First-principles data

| Crystal | Symmetry | System | Functional | Remark | Result |
|---|---|---|---|---|---|
| KGdSiS4 | P21 | - | r2SCAN+rVV10 | - | calculated direct band gap deformation potential ∂Eg,dir/∂ln V 0.05 eV; logarithmic volume derivative of the magnetic moment 0.00; bulk modulus of elasticity 28.5 GPa |
| K2Au2ThSe4 | C2/m | - | r2SCAN+rVV10 | - | ΔE_hull 62 meV per atom; atomisation energy per atom 4.15 eV per atom; density 7.06 g/cm³; energy of formation including the spin-orbit interaction -1.187 eV per atom |
| MgHg2S3 | Imm2 | Tl-on-Mg substitution | a hydrogen-like model (on r2SCAN+rVV10's band mass) | a hydrogen-like estimate | defect donor level below the conduction band edge 0.01 eV; ionization energy of the deepest defect level, measured from the nearer band edge 0.01 eV |
| HfZnGa2 | P4/mmm | - | LDA | - | elastic stiffness c13 79.25 GPa; elastic stiffness c33 241.4 GPa; elastic stiffness c44 72.06 GPa; Hill-averaged Poisson ratio 0.254; longitudinal sound velocity vl (polycrystalline) 4.687 km s⁻¹; transverse wave speed cT in a polycrystalline solid 2.693 km s⁻¹ |